Calculated properties

IrMn3Ti4 (Pmmm, #47) by r2SCAN → λ at the reflectance dip 500 nm, reflectance at the dip minimum 51 %
Ag2BaPt (R3m, #160) by r2SCAN → λ at the reflectance dip 520 nm, reflectance at the dip minimum 41 %
SrCaPd2As2 (P-3m1) by r2SCAN → λ at the reflectance dip 660 nm, reflectance at the dip minimum 32 %
Nb2Ni2Pt (P4/mbm) by r2SCAN → λ at the reflectance dip 620 nm, reflectance at the dip minimum 50 %
Cu5HfPt6 (Cmmm, #65) by r2SCAN → λ at the reflectance dip 460 nm, reflectance at the dip minimum 53 %
Ag6SeTe2 (C2/m, #12) by r2SCAN → λ at the reflectance dip 480 nm, reflectance at the dip minimum 31 %
Ca5Ga6Sr (Cmmm, #65) by r2SCAN → λ at the reflectance dip 480 nm, reflectance at the dip minimum 46 %
BBaPd4 (P6/mmm, #191) by r2SCAN → λ at the reflectance dip 610 nm, reflectance at the dip minimum 45 %